Simulation summary

- trigonal Dy2O2S (No. 164), CB electrons: r²SCAN with spin–orbit coupling Seebeck coefficient at 600 K and a carrier concentration of 1e+18 cm⁻³ -590 μV/K, Seebeck coefficient at 600 K and a carrier concentration of 1e+19 cm⁻³ -393 μV/K, Seebeck coefficient at 600 K and a carrier concentration of 1e+20 cm⁻³ -204 μV/K, Seebeck coefficient at 600 K and a carrier concentration of 1e+21 cm⁻³ -74 μV/K
- monoclinic TlVO2(SO4)·3H2O (No. 4), p-type transport: HSE06 with spin–orbit coupling (remark: The holes are so heavy that they may hop rather than move in bands, which the calculation assumes) Seebeck coefficient at 600 K and a carrier concentration of 1e+18 cm⁻³ 802 μV/K, Seebeck coefficient at 600 K and a carrier concentration of 1e+19 cm⁻³ 604 μV/K, Seebeck coefficient at 600 K and a carrier concentration of 1e+20 cm⁻³ 405 μV/K, Seebeck coefficient at 600 K and a carrier concentration of 1e+21 cm⁻³ 202 μV/K
- α-SnS (Pnma), electrons: HSE06 with spin–orbit coupling Seebeck coefficient at 600 K and a carrier concentration of 1e+18 cm⁻³ -479 μV/K, Seebeck coefficient at 600 K and a carrier concentration of 1e+19 cm⁻³ -285 μV/K, Seebeck coefficient at 600 K and a carrier concentration of 1e+20 cm⁻³ -132 μV/K, Seebeck coefficient at 600 K and a carrier concentration of 1e+21 cm⁻³ -74 μV/K
- Ca3MoO6 (P21/c), holes: r²SCAN with spin–orbit coupling (remark: The holes are so heavy that they may hop rather than move in bands, which the calculation assumes) Seebeck coefficient at 600 K and a carrier concentration of 1e+18 cm⁻³ 831 μV/K, Seebeck coefficient at 600 K and a carrier concentration of 1e+19 cm⁻³ 632 μV/K, Seebeck coefficient at 600 K and a carrier concentration of 1e+20 cm⁻³ 434 μV/K, Seebeck coefficient at 600 K and a carrier concentration of 1e+21 cm⁻³ 235 μV/K
- monoclinic Ba2SiSe3S (No. 11), p-type transport: HSE06 with spin–orbit coupling Seebeck coefficient at 600 K and a carrier concentration of 1e+18 cm⁻³ 648 μV/K, Seebeck coefficient at 600 K and a carrier concentration of 1e+19 cm⁻³ 450 μV/K, Seebeck coefficient at 600 K and a carrier concentration of 1e+20 cm⁻³ 254 μV/K, Seebeck coefficient at 600 K and a carrier concentration of 1e+21 cm⁻³ 76 μV/K
- Cu2ZnSiSe2S2 (Fmm2), holes: r²SCAN with spin–orbit coupling Seebeck coefficient at 600 K and a carrier concentration of 1e+18 cm⁻³ 692 μV/K, Seebeck coefficient at 600 K and a carrier concentration of 1e+19 cm⁻³ 494 μV/K, Seebeck coefficient at 600 K and a carrier concentration of 1e+20 cm⁻³ 305 μV/K, Seebeck coefficient at 600 K and a carrier concentration of 1e+21 cm⁻³ 150 μV/K
- rhombohedral Sr2O(CN2) (No. 166), p-type transport: r²SCAN with spin–orbit coupling Seebeck coefficient at 600 K and a carrier concentration of 1e+18 cm⁻³ 760 μV/K, Seebeck coefficient at 600 K and a carrier concentration of 1e+19 cm⁻³ 562 μV/K, Seebeck coefficient at 600 K and a carrier concentration of 1e+20 cm⁻³ 366 μV/K, Seebeck coefficient at 600 K and a carrier concentration of 1e+21 cm⁻³ 188 μV/K
- rhombohedral SrCaTeSe (No. 160), CB electrons: r²SCAN with spin–orbit coupling Seebeck coefficient at 600 K and a carrier concentration of 1e+18 cm⁻³ -580 μV/K, Seebeck coefficient at 600 K and a carrier concentration of 1e+19 cm⁻³ -382 μV/K, Seebeck coefficient at 600 K and a carrier concentration of 1e+20 cm⁻³ -194 μV/K, Seebeck coefficient at 600 K and a carrier concentration of 1e+21 cm⁻³ -60 μV/K
- orthorhombic Ag2S (No. 63), p-type transport: r²SCAN with spin–orbit coupling Seebeck coefficient at 600 K and a carrier concentration of 1e+18 cm⁻³ 719 μV/K, Seebeck coefficient at 600 K and a carrier concentration of 1e+19 cm⁻³ 521 μV/K, Seebeck coefficient at 600 K and a carrier concentration of 1e+20 cm⁻³ 325 μV/K, Seebeck coefficient at 600 K and a carrier concentration of 1e+21 cm⁻³ 148 μV/K
- CsV3O8 (P21/m), electrons: HSE06 with spin–orbit coupling Seebeck coefficient at 600 K and a carrier concentration of 1e+18 cm⁻³ -697 μV/K, Seebeck coefficient at 600 K and a carrier concentration of 1e+19 cm⁻³ -499 μV/K, Seebeck coefficient at 600 K and a carrier concentration of 1e+20 cm⁻³ -301 μV/K, Seebeck coefficient at 600 K and a carrier concentration of 1e+21 cm⁻³ -108 μV/K
- triclinic C6H10N3O6PZn (No. 2), p-type transport: r²SCAN with spin–orbit coupling (remark: The holes are so heavy that they may hop rather than move in bands, which the calculation assumes) Seebeck coefficient at 600 K and a carrier concentration of 1e+18 cm⁻³ 758 μV/K, Seebeck coefficient at 600 K and a carrier concentration of 1e+19 cm⁻³ 560 μV/K, Seebeck coefficient at 600 K and a carrier concentration of 1e+20 cm⁻³ 361 μV/K, Seebeck coefficient at 600 K and a carrier concentration of 1e+21 cm⁻³ 155 μV/K
- monoclinic Sr2Ca3P4 (No. 14), p-type transport: HSE06 with spin–orbit coupling Seebeck coefficient at 600 K and a carrier concentration of 1e+18 cm⁻³ 692 μV/K, Seebeck coefficient at 600 K and a carrier concentration of 1e+19 cm⁻³ 494 μV/K, Seebeck coefficient at 600 K and a carrier concentration of 1e+20 cm⁻³ 300 μV/K, Seebeck coefficient at 600 K and a carrier concentration of 1e+21 cm⁻³ 123 μV/K
- orthorhombic MgCd2O3 (No. 36), p-type transport: r²SCAN with spin–orbit coupling (remark: The undoped crystal's own electrons and holes change the coefficient by 10 μV/K or more up to 10¹⁸ per cm³ at 900 K, and the second set's often at heavier doping and lower temperature too. Those values hang on the gap, and on giving electrons and holes the same relaxation time. r2SCAN usually makes a gap too narrow. HSE06 gives these bands a gap of 2.27 eV) Seebeck coefficient at 600 K and a carrier concentration of 1e+18 cm⁻³ 797 μV/K, Seebeck coefficient at 600 K and a carrier concentration of 1e+19 cm⁻³ 599 μV/K, Seebeck coefficient at 600 K and a carrier concentration of 1e+20 cm⁻³ 403 μV/K, Seebeck coefficient at 600 K and a carrier concentration of 1e+21 cm⁻³ 219 μV/K
- monoclinic AgZnGaSe3 (No. 8), CB electrons: r²SCAN with spin–orbit coupling (remark: The undoped crystal's own electrons and holes change the coefficient by 10 μV/K or more up to 10¹⁸ per cm³ at 900 K, and the second set's often at heavier doping and lower temperature too. Those values hang on the gap, and on giving electrons and holes the same relaxation time. r2SCAN usually makes a gap too narrow. HSE06 gives these bands a gap of 1.14 eV) Seebeck coefficient at 600 K and a carrier concentration of 1e+18 cm⁻³ -305 μV/K, Seebeck coefficient at 600 K and a carrier concentration of 1e+19 cm⁻³ -136 μV/K, Seebeck coefficient at 600 K and a carrier concentration of 1e+20 cm⁻³ -47 μV/K
- β-SrCN2, CB electrons: r²SCAN with spin–orbit coupling Seebeck coefficient at 600 K and a carrier concentration of 1e+18 cm⁻³ -515 μV/K, Seebeck coefficient at 600 K and a carrier concentration of 1e+19 cm⁻³ -319 μV/K, Seebeck coefficient at 600 K and a carrier concentration of 1e+20 cm⁻³ -140 μV/K
- tetragonal Al2GeTe (No. 122), CB electrons: r²SCAN with spin–orbit coupling Seebeck coefficient at 600 K and a carrier concentration of 1e+18 cm⁻³ -578 μV/K, Seebeck coefficient at 600 K and a carrier concentration of 1e+19 cm⁻³ -381 μV/K, Seebeck coefficient at 600 K and a carrier concentration of 1e+20 cm⁻³ -195 μV/K, Seebeck coefficient at 600 K and a carrier concentration of 1e+21 cm⁻³ -69 μV/K
- orthorhombic Cu2CdSiTe2Se2 (No. 42), p-type transport: r²SCAN with spin–orbit coupling (remark: The undoped crystal's own electrons and holes change the coefficient by 10 μV/K or more up to 10¹⁸ per cm³ at 600 K and up to 10¹⁹ at 900 K, and the second set's often at heavier doping and lower temperature too. Those values, of which some even have their sign reversed, hang on the gap, and on giving electrons and holes the same relaxation time. r2SCAN usually makes a gap too narrow. HSE06 gives these bands a gap of 1.08 eV) Seebeck coefficient at 600 K and a carrier concentration of 1e+18 cm⁻³ 521 μV/K, Seebeck coefficient at 600 K and a carrier concentration of 1e+19 cm⁻³ 398 μV/K, Seebeck coefficient at 600 K and a carrier concentration of 1e+20 cm⁻³ 231 μV/K, Seebeck coefficient at 600 K and a carrier concentration of 1e+21 cm⁻³ 119 μV/K
- orthorhombic Ca3SnF2 (No. 63), p-type transport: r²SCAN with spin–orbit coupling (remark: The undoped crystal's own electrons and holes change the coefficient by 10 μV/K or more up to 10¹⁸ per cm³ at 900 K, and the second set's often at heavier doping and lower temperature too. Those values hang on the gap, and on giving electrons and holes the same relaxation time. r2SCAN usually makes a gap too narrow. HSE06 gives these bands a gap of 1.39 eV) Seebeck coefficient at 600 K and a carrier concentration of 1e+18 cm⁻³ 684 μV/K, Seebeck coefficient at 600 K and a carrier concentration of 1e+19 cm⁻³ 486 μV/K, Seebeck coefficient at 600 K and a carrier concentration of 1e+20 cm⁻³ 293 μV/K, Seebeck coefficient at 600 K and a carrier concentration of 1e+21 cm⁻³ 127 μV/K
- tetragonal Be2SeS (No. 115), p-type transport: r²SCAN with spin–orbit coupling Seebeck coefficient at 600 K and a carrier concentration of 1e+18 cm⁻³ 608 μV/K, Seebeck coefficient at 600 K and a carrier concentration of 1e+19 cm⁻³ 412 μV/K, Seebeck coefficient at 600 K and a carrier concentration of 1e+20 cm⁻³ 233 μV/K, Seebeck coefficient at 600 K and a carrier concentration of 1e+21 cm⁻³ 99 μV/K
- orthorhombic YPdAs (No. 62), CB electrons: HSE06 with spin–orbit coupling Seebeck coefficient at 600 K and a carrier concentration of 1e+18 cm⁻³ -8 μV/K, Seebeck coefficient at 600 K and a carrier concentration of 1e+19 cm⁻³ -34 μV/K, Seebeck coefficient at 600 K and a carrier concentration of 1e+20 cm⁻³ -134 μV/K, Seebeck coefficient at 600 K and a carrier concentration of 1e+21 cm⁻³ -74 μV/K
- ErZnAsO (P4/nmm), holes: HSE06 Seebeck coefficient at 600 K and a carrier concentration of 1e+18 cm⁻³ 685 μV/K, Seebeck coefficient at 600 K and a carrier concentration of 1e+19 cm⁻³ 487 μV/K, Seebeck coefficient at 600 K and a carrier concentration of 1e+20 cm⁻³ 290 μV/K, Seebeck coefficient at 600 K and a carrier concentration of 1e+21 cm⁻³ 106 μV/K
- orthorhombic ScSbTe3 (No. 62), CB electrons: r²SCAN with spin–orbit coupling (remark: The undoped crystal's own electrons and holes change the coefficient by 10 μV/K or more up to 10¹⁸ per cm³ at 600 K and up to 10¹⁹ at 900 K, and the second set's often at heavier doping and lower temperature too. Those values hang on the gap, and on giving electrons and holes the same relaxation time. r2SCAN usually makes a gap too narrow. HSE06 gives these bands a gap of 0.95 eV) Seebeck coefficient at 600 K and a carrier concentration of 1e+18 cm⁻³ -576 μV/K, Seebeck coefficient at 600 K and a carrier concentration of 1e+19 cm⁻³ -394 μV/K, Seebeck coefficient at 600 K and a carrier concentration of 1e+20 cm⁻³ -200 μV/K, Seebeck coefficient at 600 K and a carrier concentration of 1e+21 cm⁻³ -53 μV/K
- cubic Ba2HfZrS6 (No. 225), CB electrons: r²SCAN with spin–orbit coupling (remark: The undoped crystal's own electrons and holes change the coefficient by 10 μV/K or more up to 10¹⁸ per cm³ at 900 K, and the second set's often at heavier doping and lower temperature too. Those values hang on the gap, and on giving electrons and holes the same relaxation time. r2SCAN usually makes a gap too narrow. HSE06 gives these bands a gap of 1.25 eV) Seebeck coefficient at 600 K and a carrier concentration of 1e+18 cm⁻³ -582 μV/K, Seebeck coefficient at 600 K and a carrier concentration of 1e+19 cm⁻³ -387 μV/K, Seebeck coefficient at 600 K and a carrier concentration of 1e+20 cm⁻³ -207 μV/K, Seebeck coefficient at 600 K and a carrier concentration of 1e+21 cm⁻³ -68 μV/K
- rhombohedral Cu3Mg2SbO6 (No. 167), p-type transport: HSE06 with spin–orbit coupling Seebeck coefficient at 600 K and a carrier concentration of 1e+18 cm⁻³ 831 μV/K, Seebeck coefficient at 600 K and a carrier concentration of 1e+19 cm⁻³ 633 μV/K, Seebeck coefficient at 600 K and a carrier concentration of 1e+20 cm⁻³ 436 μV/K, Seebeck coefficient at 600 K and a carrier concentration of 1e+21 cm⁻³ 245 μV/K
- tetragonal Cu2ZnSnS4 (No. 112), p-type transport: HSE06 with spin–orbit coupling Seebeck coefficient at 600 K and a carrier concentration of 1e+18 cm⁻³ 676 μV/K, Seebeck coefficient at 600 K and a carrier concentration of 1e+19 cm⁻³ 479 μV/K, Seebeck coefficient at 600 K and a carrier concentration of 1e+20 cm⁻³ 285 μV/K, Seebeck coefficient at 600 K and a carrier concentration of 1e+21 cm⁻³ 112 μV/K
- cubic CaTiF6 (No. 225), p-type transport: r²SCAN with spin–orbit coupling (remark: The holes are so heavy that they may hop rather than move in bands, which the calculation assumes) Seebeck coefficient at 600 K and a carrier concentration of 1e+18 cm⁻³ 882 μV/K, Seebeck coefficient at 600 K and a carrier concentration of 1e+19 cm⁻³ 684 μV/K, Seebeck coefficient at 600 K and a carrier concentration of 1e+20 cm⁻³ 486 μV/K, Seebeck coefficient at 600 K and a carrier concentration of 1e+21 cm⁻³ 286 μV/K
- rhombohedral AgTaO3 (No. 167), CB electrons: r²SCAN with spin–orbit coupling Seebeck coefficient at 600 K and a carrier concentration of 1e+18 cm⁻³ -690 μV/K, Seebeck coefficient at 600 K and a carrier concentration of 1e+19 cm⁻³ -492 μV/K, Seebeck coefficient at 600 K and a carrier concentration of 1e+20 cm⁻³ -297 μV/K, Seebeck coefficient at 600 K and a carrier concentration of 1e+21 cm⁻³ -119 μV/K
- tetragonal La5AgS8 (No. 82), p-type transport: r²SCAN with spin–orbit coupling Seebeck coefficient at 600 K and a carrier concentration of 1e+18 cm⁻³ 682 μV/K, Seebeck coefficient at 600 K and a carrier concentration of 1e+19 cm⁻³ 484 μV/K, Seebeck coefficient at 600 K and a carrier concentration of 1e+20 cm⁻³ 286 μV/K, Seebeck coefficient at 600 K and a carrier concentration of 1e+21 cm⁻³ 92 μV/K
- tetragonal AgCd2AlO4 (No. 121), p-type transport: HSE06 with spin–orbit coupling Seebeck coefficient at 600 K and a carrier concentration of 1e+18 cm⁻³ 793 μV/K, Seebeck coefficient at 600 K and a carrier concentration of 1e+19 cm⁻³ 595 μV/K, Seebeck coefficient at 600 K and a carrier concentration of 1e+20 cm⁻³ 397 μV/K, Seebeck coefficient at 600 K and a carrier concentration of 1e+21 cm⁻³ 200 μV/K
- rhombohedral AuOF (No. 148), CB electrons: HSE06 with spin–orbit coupling Seebeck coefficient at 600 K and a carrier concentration of 1e+18 cm⁻³ -702 μV/K, Seebeck coefficient at 600 K and a carrier concentration of 1e+19 cm⁻³ -503 μV/K, Seebeck coefficient at 600 K and a carrier concentration of 1e+20 cm⁻³ -306 μV/K, Seebeck coefficient at 600 K and a carrier concentration of 1e+21 cm⁻³ -113 μV/K
- orthorhombic In5As3Se3 (No. 25), CB electrons: HSE06 with spin–orbit coupling Seebeck coefficient at 600 K and a carrier concentration of 1e+18 cm⁻³ -283 μV/K, Seebeck coefficient at 600 K and a carrier concentration of 1e+19 cm⁻³ -118 μV/K
- tetragonal double perovskite Ba2HoTaO6, p-type transport: r²SCAN with spin–orbit coupling Seebeck coefficient at 600 K and a carrier concentration of 1e+18 cm⁻³ 841 μV/K, Seebeck coefficient at 600 K and a carrier concentration of 1e+19 cm⁻³ 643 μV/K, Seebeck coefficient at 600 K and a carrier concentration of 1e+20 cm⁻³ 444 μV/K, Seebeck coefficient at 600 K and a carrier concentration of 1e+21 cm⁻³ 247 μV/K